Computed values

crystal; space group; case; theory; remark; formation energy with the Fermi level at midgap [eV]
Rb2Hg3S4; Ibam; Hg self-interstitial, in the growth that favours it most; r2SCAN+rVV10 with HSE06 band edges; further charges may be stable; 1.68